First-principles data

ThIr₂Si₂ (P4/nmm, #129) was studied in r2SCAN, where its electrons per atom (filled shells, Si 3p) equals 2.7 and its band centre from the Fermi level (filled shells, Si 3p) equals -4.16 eV.
Within r2SCAN, SrLa3Cu4O10 (Pm) is found to have an electrons per atom (filled shells, O 2p) of 5.0 and a band centre from the Fermi level (filled shells, O 2p) of -3.37 eV.
Tl2NiHfO6 (R3) was studied in r2SCAN+U, where its electrons per atom (filled shells, Tl 6s) equals 0.8, its band centre from the valence band top (filled shells, Tl 6s) equals -5.46 eV, its electrons per atom (filled shells, Tl 6p) equals 0.7, its band centre from the valence band top (filled shells, Tl 6p) equals -3.22 eV, its electrons per atom (filled shells, Ni 3d) equals 8.2 and its band centre from the valence band top (filled shells, Ni 3d) equals -2.25 eV.
Within r2SCAN, Ba₃ZrNb₅O₁₂ (P4/nmm, #129) is found to have an electrons per atom (filled shells, Ba 5p) of 5.9, a band centre from the Fermi level (filled shells, Ba 5p) of -13.93 eV, an electrons per atom (filled shells, Zr 4d) of 1.9, a band centre from the Fermi level (filled shells, Zr 4d) of -5.98 eV, an electrons per atom (filled shells, Nb 4d) of 3.3 and a band centre from the Fermi level (filled shells, Nb 4d) of -4.05 eV.
Na₂SnS₃·7H₂O (P1̄, #2) was studied in r2SCAN+rVV10, where its electrons per atom (filled shells, H 1s) equals 0.4, its band centre from the valence band top (filled shells, H 1s) equals -7.23 eV, its electrons per atom (filled shells, S 3p) equals 4.8 and its band centre from the valence band top (filled shells, S 3p) equals -1.13 eV.
Within r2SCAN, Ti₃TaGa₂C₂ (P3m1, #156) is found to have an electrons per atom (filled shells, Ga 4p) of 2.3, a band centre from the Fermi level (filled shells, Ga 4p) of -2.68 eV, an electrons per atom (filled shells, C 2p) of 3.3 and a band centre from the Fermi level (filled shells, C 2p) of -3.80 eV.
Within r2SCAN, Ba₂ZnSe₂F₂ (P4̄m2, #115) is found to have an electrons per atom (filled shells, Ba 5p) of 6.0, a band centre from the valence band top (filled shells, Ba 5p) of -11.98 eV, an electrons per atom (filled shells, Zn 3d) of 10, a band centre from the valence band top (filled shells, Zn 3d) of -6.31 eV, an electrons per atom (filled shells, Se 4p) of 5.3 and a band centre from the valence band top (filled shells, Se 4p) of -1.42 eV.
PdC10N2H10I2 (C2/m) was studied in r2SCAN+rVV10, where its electrons per atom (filled shells, N 2p) equals 3.5, its band centre from the valence band top (filled shells, N 2p) equals -5.97 eV, its electrons per atom (filled shells, H 1s) equals 0.7, its band centre from the valence band top (filled shells, H 1s) equals -6.71 eV, its electrons per atom (filled shells, Pd 4d) equals 8.9 and its band centre from the valence band top (filled shells, Pd 4d) equals -1.86 eV.
Within r2SCAN, TlAgPbF6 (P42nm) is found to have an electrons per atom (filled shells, Tl 6s) of 0.7, a band centre from the valence band top (filled shells, Tl 6s) of -6.63 eV, an electrons per atom (filled shells, Tl 6p) of 0.5, a band centre from the valence band top (filled shells, Tl 6p) of -4.60 eV, an electrons per atom (filled shells, Ag 4d) of 9.9 and a band centre from the valence band top (filled shells, Ag 4d) of -0.75 eV.
Sc5Cu2Sb (I4/mcm) was studied in r2SCAN, where its electrons per atom (filled shells, Sc 3d) equals 1.9, its band centre from the Fermi level (filled shells, Sc 3d) equals -1.41 eV, its electrons per atom (filled shells, Cu 3d) equals 9.6, its band centre from the Fermi level (filled shells, Cu 3d) equals -3.38 eV, its electrons per atom (filled shells, Sb 5s) equals 1.6 and its band centre from the Fermi level (filled shells, Sb 5s) equals -10.10 eV.
Ca₂ScRuO₆ (P2₁/c, #14) was studied in r2SCAN, where its electrons per atom (filled shells, Sc 3d) equals 1.3, its band centre from the valence band top (filled shells, Sc 3d) equals -3.25 eV, its electrons per atom (filled shells, Ru 4d) equals 5.5, its band centre from the valence band top (filled shells, Ru 4d) equals -4.32 eV, its electrons per atom (filled shells, O 2p) equals 5.1 and its band centre from the valence band top (filled shells, O 2p) equals -2.75 eV.
Within r2SCAN, Au₃In₂Sn (P2₁/m, #11) is found to have an electrons per atom (filled shells, Sn 5s) of 1.7, a band centre from the Fermi level (filled shells, Sn 5s) of -7.05 eV, an electrons per atom (filled shells, Sn 5p) of 2.5 and a band centre from the Fermi level (filled shells, Sn 5p) of -3.57 eV.
Within r2SCAN, Y2Ni2Al3 (C2/m) is found to have an electrons per atom (filled shells, Y 4d) of 2.1, a band centre from the Fermi level (filled shells, Y 4d) of -2.08 eV, an electrons per atom (filled shells, Ni 3d) of 8.9, a band centre from the Fermi level (filled shells, Ni 3d) of -2.14 eV, an electrons per atom (filled shells, Al 3p) of 2.4 and a band centre from the Fermi level (filled shells, Al 3p) of -2.98 eV.
Within r2SCAN, La2Ir4ZnSn3 (P-4m2) is found to have an electrons per atom (filled shells, La 5d) of 2.1, a band centre from the Fermi level (filled shells, La 5d) of -2.69 eV, an electrons per atom (filled shells, La 4f) of 0.2, a band centre from the Fermi level (filled shells, La 4f) of -1.80 eV, an electrons per atom (filled shells, Ir 5d) of 8.2 and a band centre from the Fermi level (filled shells, Ir 5d) of -2.54 eV.
Tl5Po2Cl (I4/mcm) was studied in r2SCAN+rVV10, where its electrons per atom (filled shells, Tl 6s) equals 1.8, its band centre from the valence band top (filled shells, Tl 6s) equals -5.48 eV, its electrons per atom (filled shells, Tl 6p) equals 1.1, its electrons per atom (filled shells, Po 6p) equals 4.2, its band centre from the valence band top (filled shells, Po 6p) equals -2.14 eV and its electrons per atom (filled shells, Cl 3p) equals 5.5.
Within r2SCAN, LaCo₂Sb₂ (I4/mmm, #139) is found to have an electrons per atom (filled shells, La 5d) of 2.3, a band centre from the Fermi level (filled shells, La 5d) of -2.55 eV, an electrons per atom (filled shells, La 4f) of 0.2, a band centre from the Fermi level (filled shells, La 4f) of -1.60 eV, an electrons per atom (filled shells, Co 3d) of 8.0 and a band centre from the Fermi level (filled shells, Co 3d) of -1.80 eV.
TlPdPuS₃ (Cmcm, #63) was studied in r2SCAN, where its electrons per atom (filled shells, Pu 5f) equals 5.1, its band centre from the Fermi level (filled shells, Pu 5f) equals -1.37 eV, its electrons per atom (filled shells, S 3p) equals 4.4 and its band centre from the Fermi level (filled shells, S 3p) equals -2.98 eV.
NiAl₂ (I4/mcm, #140) was studied in r2SCAN, where its electrons per atom (filled shells, Ni 3d) equals 8.9, its band centre from the Fermi level (filled shells, Ni 3d) equals -2.65 eV, its electrons per atom (filled shells, Al 3p) equals 2.2 and its band centre from the Fermi level (filled shells, Al 3p) equals -4.29 eV.
Within r2SCAN+rVV10, C₁₄H₁₆O₂ (P2₁, #4) is found to have an electrons per atom (filled shells, C 2p) of 2.8, a band centre from the valence band top (filled shells, C 2p) of -4.50 eV, an electrons per atom (filled shells, H 1s) of 0.7, a band centre from the valence band top (filled shells, H 1s) of -4.98 eV, an electrons per atom (filled shells, O 2p) of 4.5 and a band centre from the valence band top (filled shells, O 2p) of -3.37 eV.
C₁₂H₁₈O₄ (Cc, #9) was studied in r2SCAN+rVV10, where its electrons per atom (filled shells, C 2p) equals 2.8, its band centre from the valence band top (filled shells, C 2p) equals -4.86 eV, its electrons per atom (filled shells, H 1s) equals 0.7, its band centre from the valence band top (filled shells, H 1s) equals -5.15 eV, its electrons per atom (filled shells, O 2p) equals 4.6 and its band centre from the valence band top (filled shells, O 2p) equals -3.86 eV.
Mn4Ni2GeSi (P-4m2) was studied in r2SCAN, where its electrons per atom (filled shells, Ge 4p) equals 3.5, its band centre from the Fermi level (filled shells, Ge 4p) equals -4.37 eV, its electrons per atom (filled shells, Si 3p) equals 3.4 and its band centre from the Fermi level (filled shells, Si 3p) equals -4.56 eV.
Within r2SCAN, Mg₈In (I4/mmm, #139) is found to have an electrons per atom (filled shells, In 5s) of 1.7, a band centre from the Fermi level (filled shells, In 5s) of -5.65 eV, an electrons per atom (filled shells, In 5p) of 3.8 and a band centre from the Fermi level (filled shells, In 5p) of -2.52 eV.
C₂₄H₂₆Cl₂N₄O₁₂ (P2/c, #13) was studied in r2SCAN+rVV10, where its electrons per atom (filled shells, C 2p) equals 2.5, its band centre from the valence band top (filled shells, C 2p) equals -5.14 eV, its electrons per atom (filled shells, H 1s) equals 0.5, its band centre from the valence band top (filled shells, H 1s) equals -6.36 eV, its electrons per atom (filled shells, O 2p) equals 4.8 and its band centre from the valence band top (filled shells, O 2p) equals -3.11 eV.
ZnMn₃O(PO₄)₃ (P2₁/m, #11) was studied in r2SCAN+U, where its electrons per atom (filled shells, O 2p) equals 5.1 and its band centre from the valence band top (filled shells, O 2p) equals -4.07 eV.
Within r2SCAN, Co3Ga4 (C2/m) is found to have an electrons per atom (filled shells, Co 3d) of 7.9, a band centre from the Fermi level (filled shells, Co 3d) of -2.18 eV, an electrons per atom (filled shells, Ga 4s) of 1.1, a band centre from the Fermi level (filled shells, Ga 4s) of -6.88 eV, an electrons per atom (filled shells, Ga 4p) of 2.2 and a band centre from the Fermi level (filled shells, Ga 4p) of -4.29 eV.
La₃CoIn (C2/m, #12) was studied in r2SCAN, where its electrons per atom (filled shells, La 5d) equals 2.2, its band centre from the Fermi level (filled shells, La 5d) equals -1.49 eV, its electrons per atom (filled shells, La 4f) equals 0.2, its band centre from the Fermi level (filled shells, La 4f) equals -1.22 eV, its electrons per atom (filled shells, Co 3d) equals 7.9 and its band centre from the Fermi level (filled shells, Co 3d) equals -1.68 eV.
Within r2SCAN+U, Ba₇CoV₆O₂₁Cl₄ (Cmcm, #63) is found to have an electrons per atom (filled shells, O 2p) of 4.9, a band centre from the valence band top (filled shells, O 2p) of -2.47 eV, an electrons per atom (filled shells, Cl 3p) of 5.8 and a band centre from the valence band top (filled shells, Cl 3p) of -1.27 eV.
Tl₅Br₂F₃ (C2/m, #12) was studied in r2SCAN+rVV10, where its electrons per atom (filled shells, F 2p) equals 5.6 and its band centre from the valence band top (filled shells, F 2p) equals -3.19 eV.
Ba2ZnF7 (C2/c) was studied in r2SCAN, where its electrons per atom (filled shells, Ba 5p) equals 5.9, its band centre from the Fermi level (filled shells, Ba 5p) equals -8.43 eV, its electrons per atom (filled shells, Zn 3d) equals 9.8, its band centre from the Fermi level (filled shells, Zn 3d) equals -4.20 eV, its electrons per atom (filled shells, F 2p) equals 5.7 and its band centre from the Fermi level (filled shells, F 2p) equals -1.40 eV.
Within r2SCAN, La₄PdZn₃ (P4/mmm, #123) is found to have an electrons per atom (filled shells, Zn 3d) of 9.9 and a band centre from the Fermi level (filled shells, Zn 3d) of -7.14 eV.
SnV2O6 (C2/m) was studied in r2SCAN, where its electrons per atom (filled shells, O 2p) equals 4.9 and its band centre from the Fermi level (filled shells, O 2p) equals -4.94 eV.
Within r2SCAN, La2Ni2Ga (P4/mbm) is found to have an electrons per atom (filled shells, Ga 4s) of 1.3, a band centre from the Fermi level (filled shells, Ga 4s) of -6.08 eV, an electrons per atom (filled shells, Ga 4p) of 2.1 and a band centre from the Fermi level (filled shells, Ga 4p) of -1.86 eV.